At the r2SCAN level, the Ba-Pt-Ag compound Ba4PtAg2 [C2/m] shows a ΔHf of -0.4 eV/atom.

According to r2SCAN, the La-Sc-Rh compound LaSc5Rh4 [P4/mmm] has a ΔHf of -0.8 eV/atom.

According to PBEsol, the Cs-Rb-Sn-Bi compound CsRb3Sn4Bi4 [Cm] has a ΔHf of -0.3 eV/atom.

According to r2SCAN, Ba6IrAu [Fdd2] has a ΔHf of -0.4 eV/atom.

At the r2SCAN+U level, BaScPuO6 (barium scandium plutonium oxide) [P-31c] shows a ΔHf of -3.0 eV/atom.

According to PBEsol, Nb4B2SnSb [P-6m2] has a ΔHf of -0.5 eV/atom.

According to PBEsol, BPO4 [F-43m] has a ΔHf of -2.3 eV/atom.

At the r2SCAN level, the Pd-Pt-In compound Pd5Pt2In2 [C2/m] shows a ΔHf of -0.4 eV/atom.